DFT results

Calculations on NiPd3Zn (P4/nmm) (double counting: following, kelvin: 600) with PBEsol+DMFT at 600 K, paramagnetic yield a paramagnetic DMFT band gap of 0.0 eV.

With PBEsol+DMFT at 600 K with a fixed double counting, paramagnetic, we obtain for Heusler Co$_2$TiAl (Fm$\bar{3}$m) (double counting: fixed, kelvin: 600) a paramagnetic DMFT band gap of 0.0 eV, a DMFT mass enhancement of 1.7, a DMFT electronic specific heat coefficient per formula unit of 19.6 mJ/(mol K²), a largest long-time local moment (z component, paramagnetic DMFT) of 0.4 μ_B and a largest instantaneous local magnetic moment along one axis from DMFT of 1.58 μ_B.

With PBEsol+DMFT at 600 K with a fixed double counting, paramagnetic, we obtain for Mo$_2$FeB$_2$ (P4/mbm) (double counting: fixed, kelvin: 600) a paramagnetic DMFT band gap of 0.0 eV, a largest long-time local moment (z component, paramagnetic DMFT) of 1.6 μ_B and a largest instantaneous local magnetic moment along one axis from DMFT of 2.22 μ_B.

With PBEsol+DMFT at 600 K, paramagnetic, we obtain for TlFeO2 (Ima2) (double counting: following, kelvin: 600) a paramagnetic DMFT band gap of 2.9 eV, a largest long-time local moment (z component, paramagnetic DMFT) of 4.6 μ_B and a largest instantaneous local magnetic moment along one axis from DMFT of 4.68 μ_B.

With PBEsol+DMFT at 1200 K, paramagnetic, we obtain for BeMnCl$_4$ (I$\bar{4}$) (double counting: following, kelvin: 1200) a paramagnetic DMFT band gap of 6.2 eV, a largest long-time local moment (z component, paramagnetic DMFT) of 4.9 μ_B and a largest instantaneous local magnetic moment along one axis from DMFT of 4.88 μ_B.

With PBEsol+DMFT at 600 K with U = 9.5 eV, J = 1.08 eV and a fixed double counting, paramagnetic, we obtain for KNi$_4$Se$_4$ (Cmmm) (u: 9.5, j: 1.08, double counting: fixed, kelvin: 600) a paramagnetic DMFT band gap of 0.0 eV, a DMFT mass enhancement of 1.8, a DMFT electronic specific heat coefficient per formula unit of 50.6 mJ/(mol K²), a largest long-time local moment (z component, paramagnetic DMFT) of 0.3 μ_B and a largest instantaneous local magnetic moment along one axis from DMFT of 1.09 μ_B.

With PBEsol+DMFT at 600 K with a fixed double counting, paramagnetic, we obtain for LaCoNi$_4$ (Cmmm) (double counting: fixed, kelvin: 600) a paramagnetic DMFT band gap of 0.0 eV, a DMFT mass enhancement of 2.1, a DMFT electronic specific heat coefficient per formula unit of 62.3 mJ/(mol K²), a largest long-time local moment (z component, paramagnetic DMFT) of 1.0 μ_B and a largest instantaneous local magnetic moment along one axis from DMFT of 1.64 μ_B.

With PBEsol+DMFT at 600 K, paramagnetic, we obtain for gamma-Fe$_2$SiO$_4$ (double counting: following, kelvin: 600) a paramagnetic DMFT band gap of 3.3 eV, a largest long-time local moment (z component, paramagnetic DMFT) of 3.9 μ_B and a largest instantaneous local magnetic moment along one axis from DMFT of 3.88 μ_B.

With PBEsol+DMFT at 600 K, paramagnetic, we obtain for SrMnO2 (Cmcm) (double counting: following, kelvin: 600) a paramagnetic DMFT band gap of 0.0 eV, a largest long-time local moment (z component, paramagnetic DMFT) of 4.6 μ_B and a largest instantaneous local magnetic moment along one axis from DMFT of 4.62 μ_B.

With PBEsol+DMFT at 600 K, paramagnetic, we obtain for gamma-NaFeO$_2$ (double counting: following, kelvin: 600) a paramagnetic DMFT band gap of 3.9 eV, a largest long-time local moment (z component, paramagnetic DMFT) of 4.7 μ_B and a largest instantaneous local magnetic moment along one axis from DMFT of 4.69 μ_B.

With PBEsol+DMFT at 600 K with a fixed double counting, paramagnetic, we obtain for CaFeGe (P4/nmm) (double counting: fixed, kelvin: 600) a paramagnetic DMFT band gap of 0.0 eV, a DMFT mass enhancement of 3.1, a DMFT electronic specific heat coefficient per formula unit of 22.9 mJ/(mol K²), a largest long-time local moment (z component, paramagnetic DMFT) of 1.6 μ_B and a largest instantaneous local magnetic moment along one axis from DMFT of 2.25 μ_B.

Calculations on NiPd$_2$Zn (P4/mmm) (double counting: fixed, kelvin: 300) with PBEsol+DMFT at 300 K with a fixed double counting, paramagnetic yield a paramagnetic DMFT band gap of 0.0 eV, a largest long-time local moment (z component, paramagnetic DMFT) of 0.6 μ_B and a largest instantaneous local magnetic moment along one axis from DMFT of 1.06 μ_B.

With PBEsol+DMFT at 600 K with a fixed double counting, paramagnetic, we obtain for Mn$_3$Al$_4$Si$_2$ (I4/mmm) (double counting: fixed, kelvin: 600) a paramagnetic DMFT band gap of 0.0 eV, a DMFT mass enhancement of 2.7, a DMFT electronic specific heat coefficient per formula unit of 34.7 mJ/(mol K²), a largest long-time local moment (z component, paramagnetic DMFT) of 1.4 μ_B and a largest instantaneous local magnetic moment along one axis from DMFT of 2.29 μ_B.